Calculated properties

KRb₂Br₃ (space group P3̄m1) by WC → conventional cell volume 232.6 Å³, number of atoms in the cell 6, volume per atom 38.76 Å³